* SrHf(BO3)2 (R-3): DFT-r2SCAN energy of formation -3.20 eV per atom
* orthorhombic ZnSnP$_{14}$ (Pnma): r2SCAN shifted to the HSE06 gap computed onset above band gap 0.21 eV, onset of direct absorption at 10 per μm 2.50 eV, direct absorption at 589 nm 1.1 per μm, efficiency of an ideal solar cell 0.5 μm thick by direct absorption 17.9 %
* Cr2RuSb6 (Pbca): r2SCAN+rVV10 energy of formation 0.00 eV per atom
* Sr4Ir4TlCdSi2 (I4mm): PET-OMat-S (machine-learned potential) shear modulus (Hill average) 31.24 GPa, Young's modulus (Hill average) 76.67 GPa, elastic constant C11 129.5 GPa, elastic constant C12 28.89 GPa, elastic constant C13 23.41 GPa, elastic constant C33 51.92 GPa
* hexagonal NbGe$_2$ (P6$_4$22), (0001) face, 9.0 Å thick film: DFT-r2SCAN mean distance to the nearest neighbour 2.611 Å, distance between the film's outermost nuclei 7.060 Å, shortest distance between two atoms 2.575 Å
* BaCaMg2Ge2 (P-3m1): DFT-r2SCAN states at the Fermi level per eV per atom of its element (Ba 5d) 0.20, states at the Fermi level per eV per atom of its element (Ca 3d) 0.064, states at the Fermi level per eV per atom of its element (Ge 4s) 0.005, states at the Fermi level per eV per atom of its element (Ge 4p) 0.094
* Co4Pt (I4/m): DFT-r2SCAN largest atomic moment 2.04 μB, magnetisation 1.58 T, size of the spin polarisation at Fermi level 73 %, lead of parallel spins over the best other order 102 meV per magnetic atom
* RbAuH4 (C2/c): DFT-r2SCAN highest phonon frequency 2154 cm-1, mean phonon frequency 745 cm-1, Debye temperature of the mean phonon frequency 1429 K, widest phonon gap 903 cm-1, zero point energy 138.6 meV/atom, isochoric specific heat at 298 K 0.288 J/(g K)